{"formula": "monoclinic C2H8Co3O10S2", "sg": "P21/c", "xc": "r2SCAN+rVV10", "mean net atomic charge of Co from Bader analysis [e]": 1.41, "mean net atomic charge of H from Bader analysis [e]": 0.36, "mean net atomic charge of C from Bader analysis [e]": -0.15, "mean net atomic charge of O from Bader analysis [e]": -1.34, "mean net atomic charge of S from Bader analysis [e]": 3.32}
{"formula": "trigonal Ag2CuPt3", "sg": "P-3m1", "xc": "DFT (r2SCAN)", "mean net atomic charge of Pt from Bader analysis [e]": -0.27, "mean net atomic charge of Cu from Bader analysis [e]": 0.38, "mean net atomic charge of Ag from Bader analysis [e]": 0.22}
{"formula": "monoclinic Bi2Ni3S2", "sg": "C2/m", "xc": "DFT (r2SCAN)", "mean net atomic charge of Ni from Bader analysis [e]": 0.14, "mean net atomic charge of Bi from Bader analysis [e]": 0.50, "mean net atomic charge of S from Bader analysis [e]": -0.71}
{"formula": "MgNb3Ir4", "sg": "P4/mmm", "xc": "DFT (r2SCAN)", "mean net atomic charge of Mg from Bader analysis [e]": 1.60, "mean net atomic charge of Nb from Bader analysis [e]": 1.31, "mean net atomic charge of Ir from Bader analysis [e]": -1.38}
{"formula": "orthorhombic PtRbSe3U", "sg": "Cmcm", "xc": "r2SCAN+rVV10", "mean net atomic charge of Rb from Bader analysis [e]": 0.81, "mean net atomic charge of Pt from Bader analysis [e]": -0.37, "mean net atomic charge of U from Bader analysis [e]": 1.90, "mean net atomic charge of Se from Bader analysis [e]": -0.78}
{"formula": "BaNd2ZnO5", "sg": "I4/mcm", "xc": "DFT (r2SCAN)", "mean net atomic charge of Ba from Bader analysis [e]": 1.55, "mean net atomic charge of Nd from Bader analysis [e]": 2.14, "mean net atomic charge of Zn from Bader analysis [e]": 1.20, "mean net atomic charge of O from Bader analysis [e]": -1.40}
{"formula": "BaCaAg2Bi2", "sg": "P-3m1", "xc": "r2SCAN+rVV10", "mean net atomic charge of Ba from Bader analysis [e]": 1.29, "mean net atomic charge of Ca from Bader analysis [e]": 1.41, "mean net atomic charge of Ag from Bader analysis [e]": -0.39, "mean net atomic charge of Bi from Bader analysis [e]": -0.96}
{"formula": "monoclinic BiPdY4", "sg": "P21/m", "xc": "DFT (r2SCAN)", "mean net atomic charge of Y from Bader analysis [e]": 1.19, "mean net atomic charge of Pd from Bader analysis [e]": -2.76, "mean net atomic charge of Bi from Bader analysis [e]": -1.99}